We ran r2SCAN+rVV10 on 1T-MnO2 (space group P-3m1) and found that its unit-cell volume (Z = 1) is 31.11 Å³.